Calculations on O_As in Ti2Ru3As2 in R3m (3a site (0, 0, 0.25), most favorable growth conditions for the defect) with r2SCAN with HSE06 band edges (remark: further charges may be stable) yield a charge-state 0 formation energy (EF at the VB maximum) of 4.78 eV, a charge-state -1 formation energy (EF at the VB maximum) of 4.78 eV and a charge-state -3 formation energy (EF at the VB maximum) of 5.12 eV.
Calculations on In_i in In3AsSe6 in P-1 (under the most favorable growth conditions for the defect) with r2SCAN+rVV10 with HSE06 band edges (remark: further charges may be stable) yield a charge-state +3 formation energy (EF at the VB maximum) of -0.51 eV, a charge-state +2 formation energy (EF at the VB maximum) of 0.63 eV and a charge-state +1 formation energy (EF at the VB maximum) of 0.78 eV.
Calculations on V_O in tritin tetroxide in P4_2/mbc (Wyckoff position 8g (0.33, 0.83, 0.25), chemical potential limit giving the lowest defect formation energy) with r2SCAN with HSE06 band edges yield a charge-state +2 formation energy (EF at the VB maximum) of 0.17 eV, a charge-state +1 formation energy (EF at the VB maximum) of 0.70 eV, a charge-state 0 formation energy (EF at the VB maximum) of 1.37 eV, a charge-state -1 formation energy (EF at the VB maximum) of 3.36 eV and a charge-state -2 formation energy (EF at the VB maximum) of 5.62 eV.
With r2SCAN with HSE06 band edges, we obtain for N on O's site in P2O5 in Fdd2 (site 16b at 0.07 0.36 0.47, in the growth that favours it most) (remark: further charges may be stable) a charge-state 0 formation energy (EF at the VB maximum) of 2.34 eV and a charge-state -1 formation energy (EF at the VB maximum) of 5.02 eV.
With r2SCAN with HSE06 band edges, we obtain for S_Zn in Zn4P6N12S in I-43m (in equilibrium with the competing phases the host would decompose into) a charge-state +3 formation energy (EF at the VB maximum) of 2.57 eV, a charge-state +2 formation energy (EF at the VB maximum) of 2.68 eV, a charge-state +1 formation energy (EF at the VB maximum) of 3.55 eV, a charge-state 0 formation energy (EF at the VB maximum) of 5.20 eV, a charge-state -1 formation energy (EF at the VB maximum) of 7.54 eV and a charge-state -2 formation energy (EF at the VB maximum) of 10.45 eV.
Calculations on C on P's site in orthorhombic SiP2 in Pbam (site 4h at 0.04 0.88 0.5, in the growth that favours it most) with r2SCAN+rVV10 with HSE06 band edges yield a charge-state +1 formation energy (EF at the VB maximum) of 2.57 eV, a charge-state 0 formation energy (EF at the VB maximum) of 1.95 eV and a charge-state -1 formation energy (EF at the VB maximum) of 2.66 eV.
Calculations on Bi vacancy in Bi2Se2S in R3m (site 3a at 0 0 0.2, in the growth that favours it most) with r2SCAN+rVV10 with HSE06 band edges yield a charge-state +1 formation energy (EF at the VB maximum) of 0.68 eV, a charge-state -1 formation energy (EF at the VB maximum) of 2.40 eV and a charge-state -3 formation energy (EF at the VB maximum) of 2.73 eV.
With r2SCAN with HSE06 band edges, we obtain for La_Sr in tristrontium tungstate in R-3 (under the most favorable growth conditions for the defect) (remark: further charges may be stable) a charge-state +1 formation energy (EF at the VB maximum) of -3.29 eV and a charge-state 0 formation energy (EF at the VB maximum) of 0.46 eV.
With r2SCAN with HSE06 band edges, we obtain for H_i in MgZn7O8 in P3m1 (under the most favorable growth conditions for the defect) a charge-state +1 formation energy (EF at the VB maximum) of -0.90 eV and a charge-state 0 formation energy (EF at the VB maximum) of 1.87 eV.
With r2SCAN with HSE06 band edges, we obtain for V_Ti in Rb2Cu2TiS4 in P4_2/mcm (under the most favorable growth conditions for the defect) a charge-state -2 formation energy (EF at the VB maximum) of 4.94 eV and a charge-state -3 formation energy (EF at the VB maximum) of 7.48 eV.
With r2SCAN+rVV10 with HSE06 band edges, we obtain for Cd_Mg in MgCd3Te4 in Amm2 (under the most favorable growth conditions for the defect) a charge-state 0 formation energy (EF at the VB maximum) of -0.01 eV.
With r2SCAN with HSE06 band edges, we obtain for V_Mg in MgCuAs in P4/nmm (under the most favorable growth conditions for the defect) a charge-state 0 formation energy (EF at the VB maximum) of 0.04 eV, a charge-state -1 formation energy (EF at the VB maximum) of 0.05 eV and a charge-state -2 formation energy (EF at the VB maximum) of 0.07 eV.
Calculations on Ba_Ca in Ba2CaBi2 in Cmc2_1 (under the most favorable growth conditions for the defect) with r2SCAN+rVV10 with HSE06 band edges yield a charge-state 0 formation energy (EF at the VB maximum) of 0.67 eV.
Calculations on Si_N in scandium carbodiimide in R-3c (in equilibrium with the competing phases the host would decompose into) with r2SCAN with HSE06 band edges (remark: further charges may be stable) yield a charge-state +3 formation energy (EF at the VB maximum) of 0.13 eV, a charge-state +2 formation energy (EF at the VB maximum) of 3.00 eV, a charge-state +1 formation energy (EF at the VB maximum) of 4.74 eV, a charge-state 0 formation energy (EF at the VB maximum) of 7.37 eV and a charge-state -1 formation energy (EF at the VB maximum) of 10.28 eV.
With r2SCAN+rVV10 with HSE06 band edges, we obtain for N_i in α-germanium telluride (under the most favorable growth conditions for the defect) a charge-state 0 formation energy (EF at the VB maximum) of 3.19 eV and a charge-state -3 formation energy (EF at the VB maximum) of 3.75 eV.
With r2SCAN with HSE06 band edges, we obtain for V_In in ScIn(BO3)2 in R-3 (under the most favorable growth conditions for the defect) (remark: further charges may be stable) a charge-state +1 formation energy (EF at the VB maximum) of 6.76 eV, a charge-state 0 formation energy (EF at the VB maximum) of 7.85 eV, a charge-state -1 formation energy (EF at the VB maximum) of 9.41 eV, a charge-state -2 formation energy (EF at the VB maximum) of 9.63 eV and a charge-state -3 formation energy (EF at the VB maximum) of 11.86 eV.